Q: What does r2SCAN meta-GGA give for In1 Sn2 Y1 in P4/mmm, #123?
A: The volume is 25.5 A^3/atom.

Task: estimate the r2SCAN meta-GGA result for Co1 P1 Pd1 in P4/nmm, #129.
Answer: volume 12.4 A^3/atom